Calculated properties

r2SCAN predicts that scheelite-type strontium molybdate in No. 88 has a root mean square atomic displacement (Sr, ∥ c, 298 K) of 0.083 Å, a root mean square atomic displacement (Sr, ⊥ c, 298 K) of 0.088 Å, a root mean square atomic displacement (Mo, ∥ c, 298 K) of 0.088 Å, a root mean square atomic displacement (Mo, ⊥ c, 298 K) of 0.075 Å, a root mean square atomic displacement (O, ∥ c, 298 K) of 0.105 Å and a root mean square atomic displacement (O, ⊥ c, 298 K) of 0.104 Å.
r2SCAN predicts that cubic NbCo₄Cu in No. 216 has a saturation magnetization of 0.90 T and a spin polarization of the density of states at the Fermi level of -56 %.